First-principles data

r2SCAN+U predicts that GdCu3Fe4O12 in Im-3, no. 204 (at 600 K) has a phonon thermal conductivity of the isotopically pure crystal of 3.2 W/(m K), a ρc_v of 3.83 MJ/(m³ K), a heat-capacity-weighted anharmonic phonon linewidth as a percentage of frequency of 4.4 and a size of cubic forces relative to harmonic forces in per cent for classical thermal motion of 20.